DFT results

chalcopyrite CuGaTe2 (space group I-42d) (+1.5% uniaxial strain along [001], other dimensions held) was studied in DFT (PBEsol), where its lowest zone-center optical phonon frequency (negative if imaginary) equals 57.32 cm⁻¹.

Within MACE-MPA-0 (machine-learned potential), Ga3AlN3As (space group Cm) is found to have a lowest zone-center optical phonon frequency (negative if imaginary) of 88.63 cm⁻¹.